PBEsol predicts that Pt4B3 in C2/c has a cell volume V (28 atoms) of 327.4 Å³ and a volume per atom of 11.69 Å³.
SevenNet-0 (machine-learned potential) gives O6 Os2 Sr1 in P-31m a cell volume V of 131.0 Å³ and a number of formula units Z of 1.
r²SCAN+rVV10 predicts that C2 Mn1 S4 Ta4 in R-3m has a cell volume V (hexagonal axes) of 493.0 Å³ and a number of formula units Z of 3.
PET-OMATPES (a learned potential that was trained on r²SCAN), at its own relaxed structure and not DFT's predicts that tetragonal thallium monoselenide has a cell volume V of 469.8 Å³ and a number of atoms in the cell of 16.
r²SCAN+rVV10 gives Y6BiSb2As3 in C2/m a cell volume V (24 atoms) of 650.9 Å³.
MACE-MPA-0 (machine-learned potential) gives Cu1 Ga3 La1 in Fmm2 a cell volume V of 391.9 Å³, a number of atoms in the cell of 20 and a volume per atom of 19.60 Å³.
SevenNet-l3i5 (machine-learned potential) gives BaSrLa4Zn2O10 in I422 a cell volume V (36 atoms) of 555.4 Å³.
PET-OMATPES (a learned potential that was trained on r²SCAN), at its own relaxed structure and not DFT's predicts that B2 ScPt has a cell volume V of 35.60 Å³, a number of formula units Z of 1 and a volume per atom of 17.80 Å³.
HSE06 predicts that silver tetrafluoroaurate in I4/mcm has a cell volume V (Z = 4) of 379.9 Å³.
rev-vdW-DF2 predicts that H7 N8 W4 in R3m has a cell volume V (hexagonal axes, 57 atoms) of 477.1 Å³.
PW91 gives Ba2 O6 Sb1 Ta1 in Fm-3m a cell volume V (40 atoms) of 637.4 Å³.
r2SCAN gives F11 Nb2 Ra1 in Ibam a cell volume V of 985.0 Å³ and a number of atoms in the cell of 56.